{"compound": "IrNi6Cu3Ag2", "space_group": "Immm", "method": "r2SCAN", "remark": "doubtful", "unit cell volume (24 atoms) [Å³]": 293.7, "volume per atom [Å³]": 12.24}
{"compound": "KNaVNbO6", "space_group": "Pmmm", "method": "SevenNet-l3i5 (machine-learned potential)", "unit cell volume (Z = 1) [Å³]": 121.2, "volume per atom [Å³]": 12.12}